Computed values

## yttrium nickel gallium oxide (Y2Ni2Ga2O9) in #55
PBE+U results
cell volume V: 384.3 Å³
number of atoms in the cell: 30